MgCu2Au [Pmmn] by r2SCAN => density of states at the Fermi level with spin-orbit coupling 0.27 per eV per atom
Al3HfSc4 [#123] by r2SCAN => density of states at the Fermi level with spin-orbit coupling 0.58 per eV per atom, cohesive energy including spin-orbit coupling 4.45 eV/atom
Rh2ZrHf3 [#123] by r2SCAN => density of states at the Fermi level with spin-orbit coupling 0.71 per eV per atom, cohesive energy including spin-orbit coupling 6.31 eV/atom
Ca2Ag3Ga4Sn [P-4m2] by r2SCAN => density of states at the Fermi level with spin-orbit coupling 0.36 per eV per atom